* CaCu4Zn2 in I4/mmm: DFT-PBEsol cell volume (14 atoms) 202.1 Å³
* Pd2Se3 in Pmmn: r²SCAN+rVV10 cell volume (10 atoms) 237.2 Å³
* AsNO in Cc: DFT-HSE06 cell volume 182.5 Å³, number of atoms in the cell 12
* LiSrAl3N4 in P-1: DFT-r2SCAN cell volume 413.3 Å³, number of formula units Z 4